DFT results

* 2H-ZnSe: PBEsol bulk modulus 66 GPa [lab value: ZnSe (zincblende, F-43m): bulk modulus = 62.4 GPa]